Calculated properties

With DFT-r2SCAN, we obtain for GaAl2Te3 (C2/m) an enthalpy of formation of -0.47 eV atom⁻¹.
With r2SCAN, with independent particles, we obtain for Co5Al4Ge (P4/mmm) a thin-film extinction coefficient (k) at λ = 193 nm of 2.44, a film n at 193 nm of 2.43 and a thickness needed to block 193 nm light to OD 3 of 42 nm.
With HSE06+SOC, we obtain for orthorhombic BaYAgTe3 (Cmcm) a σ/τ at zero doping and T = 600 K of 7.6e-05 ×10¹⁸ per Ω m s and a σ/τ at zero doping and T = 900 K of 0.0049 ×10¹⁸ per Ω m s.
Calculations on rhombohedral RaGa2Sb2O7 (R32) with DFT-HSE06 yield a calculated energy gap of 4.43 eV.
Calculations on LaZn2Al4 (Cmmm) with DFT-r2SCAN yield an enthalpy of formation of -0.30 eV atom⁻¹.
Calculations on In5As2Sb3 (R3m) with DFT-r2SCAN yield a frequency of the lowest Γ-point optical mode (negative values denote imaginary frequencies) of 27.05 cm⁻¹, an average κL at 300 K of 10.88 W m⁻¹ K⁻¹, a 300 K lattice thermal conductivity (LTC) transverse to the c axis of 11.58 W m⁻¹ K⁻¹ and a mean phonon thermal conductivity κph at 300 K, excluding phonon-isotope scattering of 10.92 W m⁻¹ K⁻¹.
With DFT-r2SCAN, we obtain for tetragonal Ce2SbON (I-4m2) a mean atomic volume of 20.1 Å³ per atom.
Calculations on triclinic C28H24N6NiO4S4 (P-1) with r2SCAN+rVV10 yield an avg. Bader charge (N) of -1.30 e, an avg. Bader charge (H) of 0.23 e, an avg. Bader charge (Ni) of 0.55 e, an avg. Bader charge (C) of 0.26 e, an avg. Bader charge (O) of -1.23 e and an avg. Bader charge (S) of -0.15 e.
With r2SCAN+rVV10, we obtain for CuSnH2F8 (P-1) an E_hull of 69 meV per atom, a cohesive energy of 3.71 eV atom⁻¹, a mass per unit volume of 4.17 g cm⁻³ and a ΔHf (incl. SOC) of -2.096 eV atom⁻¹.
With r2SCAN+U, we obtain for CoInTeO6 (P312) a longitudinal e_max of 0.17 C/m², a highest longitudinal piezoelectric charge constant d of 0.8 pC/N, a largest shear piezoelectric strain coefficient of 2.8 pC/N, an unsigned hydrostatic piezo coefficient dh of 0.0 pC/N, a piezoelectric voltage constant g33 maximized over crystal orientation of 8.4 mV m/N and a largest squared thickness coupling factor of 0.1 %.
Calculations on NbMnP2 (Pnma) with DFT-r2SCAN yield a net spin moment of 0.00 μB/atom.
With r2SCAN with HSE06 band edges, we obtain for the N self-interstitial (N_i) in wurtzite-derived BeSiN2 a trap level Et − Ev (2+/+) of 0.84 eV, a trap depth Ec − Et (2+/+) of 5.66 eV, a trap level Et − Ev (+/0) of 2.39 eV, a donor ionization energy (+/0) of 4.11 eV, an acceptor ionization energy (0/-) of 3.50 eV and a trap depth Ec − Et (0/-) of 3.00 eV.
Calculations on a Cl antisite on the Si site (Cl_Si) in trigonal Tb2SiCl2 (P-3m1) (defect formation energy minimized over growth conditions) with r2SCAN+rVV10 with HSE06 band edges (remark: further charges may be stable; Its formation energy is below zero at every Fermi level, so either the crystal takes up this defect in bulk, or a competing phase that would limit it isn't listed) yield an E_form (EF at midgap) of -0.62 eV.
Calculations on monoclinic AgFe2F8 (C2/m) with r2SCAN+U yield a NN Fe–F separation of 1.90 Å and a NN Ag–F separation of 2.03 Å.
Calculations on Rb3Sr2UO6 (C2/m) with r2SCAN+U yield an energy offset ΔE to the next same-spin valence band of 1.46 eV and an energy separation between the spin-up and spin-down valence-band maxima of 1.40 eV.
Calculations on a neutral O monovacancy (V_O) (2-fold site) in tetragonal RbNaTa2O6 (P4/mmm) (simulation box of 30 atoms) with DFT-PBEsol (remark: doubtful: the moment doesn't fit the electron count, so bands are partly filled on this k-mesh) yield a calculated largest spacing between adjacent energy levels near the Fermi level of 1.869 eV and a calculated gap between the highest occupied and lowest unoccupied levels of 0.000 eV.
With BLYP, we obtain for L21 Cu2MnAl an enthalpy of formation of -0.12 eV atom⁻¹.
Calculations on a Cl monovacancy (V_Cl) in monoclinic C6H5Cl2NaO4S (P2_1/c) with DFT-HSE06 yield an acceptor ionization energy (0/-) of 3.72 eV and a trap depth Ec − Et (0/-) of 1.07 eV.
With DFT-r2SCAN, we obtain for tetragonal NaP7 (I4_1/acd) a n(P 3p) per atom summed over filled states of 3.4 and an occupied P 3p band centre relative to the VBM of -3.65 eV.
Calculations on AlB12C2 (Cm) with DFT-r2SCAN yield a CBM effective mass of 0.84 m_e.
With DFT-r2SCAN, we obtain for BaCaPtSi3 (Fmmm) a Vzz(Ba) of -9.67 ×10²¹ V/m², an electric field gradient asymmetry η at the barium nucleus of 0.43, a magnitude of e²qQ/h at the Ba site of 55.2 MHz, a highest zero-field quadrupole resonance frequency of the Ba nuclei of 28.4 MHz, a Vzz(Ca) of 1.21 ×10²¹ V/m² and an electric field gradient asymmetry η at the calcium nucleus of 0.75.
With r2SCAN+rVV10, we obtain for Tc(CO)3(OH)·H2O (I-4) a Vzz(Tc) of 1.62 ×10²¹ V/m², an electric field gradient asymmetry η at the technetium nucleus of 0.92, a magnitude of e²qQ/h at the Tc site of 5.06 MHz and a highest zero-field quadrupole resonance frequency of the Tc nuclei of 0.782 MHz.
Calculations on orthorhombic CaZn6 (Pnma) with DFT-r2SCAN yield a Vzz(Ca) of -0.58 ×10²¹ V/m², an electric field gradient asymmetry η at the calcium nucleus of 0.58, a magnitude of e²qQ/h at the Ca site of 0.569 MHz and a highest zero-field quadrupole resonance frequency of the Ca nuclei of 0.118 MHz.
Calculations on a Sr atom occupying a Ba lattice site (Sr_Ba) in B1 BaO (defect formation energy minimized over growth conditions) with r2SCAN with HSE06 band edges yield an E_form (EF at midgap) of 0.02 eV.